Computed values

monoclinic Ag2SiS3 (space group #14) | hybrid DFT (HSE06) | total spin moment per formula unit: 0.00 μB
hexagonal BeGdB (space group #194) | DFT (r2SCAN) | total spin moment per formula unit: 7.40 μB
cubic Re4LaAs12 (space group #204) | DFT (r2SCAN) | total spin moment per formula unit: 4.52 μB
Mg2Zn3Ge4As9 (space group C2) | DFT (r2SCAN) | total spin moment per formula unit: 0.00 μB